Calculated properties

crystal  space group  case  functional  result
La2MgIr3P4  P-4m2  -  DFT-r2SCAN  plasma frequency 4.02 eV; rms Fermi velocity 5.74 ×10⁵ m/s; resistivity times mean free path 18.2 ×10⁻¹⁶ Ω m²; lowest plasma frequency 2.68 eV; highest plasma frequency 4.54 eV; resistivity times mean free path along best axis 14.5 ×10⁻¹⁶ Ω m²
MoRh6Sn  P4/mmm  -  r2SCAN+SOC  density of states within about 0.2 eV of the Fermi level 0.640 states/eV per atom
orthorhombic W<sub>2</sub>CoPt<sub>5</sub>  #38  -  EAM (force field)  volume 15 Å³/atom
monoclinic ZrSn<sub>2</sub>PtSe<sub>8</sub>  #5  freestanding sheet, 1 monolayer  DFT (LDA)  surface electron affinity 5.4 eV